First-principles data

AcInPuO$_6$ in P$\bar{3}$1c; r²SCAN+U; net magnetization: 0.16 T
Li4Sc3USe8 in R-3m; DFT (r2SCAN); net magnetization: 0.10 T; Fermi-level spin polarization: 88 %
La4InBiO in Cmcm; r²SCAN+rVV10; net magnetization: 0.087 T; Fermi-level spin polarization: 36 %
Ti3NbV8 in R3m; DFT (r2SCAN); net magnetization: 0.21 T; Fermi-level spin polarization: -37 %